Simulation summary

BiSnK [P6_3mc] by LDA -> unit-cell volume (Z = 2) 213.8 Å³
CdRb2Se2O6 [R-3m] by MACE-MPA-0 (machine-learned potential) -> cell volume (hexagonal axes, 33 atoms) 599.2 Å³, volume per atom 18.16 Å³
LaNi2PtB [Imma] by r²SCAN -> unit cell volume (Z = 4) 313.4 Å³, volume per atom 15.67 Å³
Pt2Ga3 [P-3m1] by r²SCAN -> unit cell volume (5 atoms) 81.79 Å³
MoTiHf2O8 [C2/m] by GGA-PBEsol -> unit-cell volume (Z = 2) 278.2 Å³
PbCsP [R3m] by PET-OMAD-S (machine-learned potential) -> volume of the unit cell (hexagonal axes, Z = 3) 308.6 Å³
ordered W0.5Mo0.5 [Fd-3m] by MS2 -> conventional cell volume 248.6 Å³, number of atoms in the cell 16, volume per atom 15.54 Å³
Ti8O13 [R-3] by r2SCAN+rVV10 -> unit cell volume (hexagonal axes) 716.9 Å³, number of formula units Z 3, volume per atom 11.38 Å³
LiRbS [P4/nmm] by PET-OMat-S (machine-learned potential) -> volume of the unit cell (Z = 2) 144.8 Å³
NaAlP2Se3S3 [P1] by optB88-vdW -> volume of the unit cell 230.5 Å³, number of formula units Z 1
B8Se12S3I6 [P6_3/m] by r2SCAN+rVV10 -> cell volume V (58 atoms) 1650 Å³
GeSnO4 [Cmmm] by MACE-MPA-0 (machine-learned potential) -> volume of the unit cell 133.5 Å³, number of formula units Z 2
AgNaN2O4 [Fdd2] by CHGNet 0.3.0 (machine-learned potential) (remark: doubtful: it relaxed to a cell whose proportions differ from the given one's by over 8%) -> unit-cell volume (64 atoms) 966.4 Å³, volume per atom 15.10 Å³
RuLaK2O6 [Fm-3m] by SG4 -> unit cell volume 604.8 Å³, number of formula units Z 4
BaZn2As2 [P4/mmm] by PET-MAD-S 1.6 (machine-learned potential) (remark: doubtful: it relaxed to a cell whose proportions differ from the given one's by over 8%) -> unit-cell volume (5 atoms) 114.1 Å³
Lu2TeS [R-3m] by GGA-PBEsol -> conventional cell volume (hexagonal axes) 268.0 Å³, number of formula units Z 3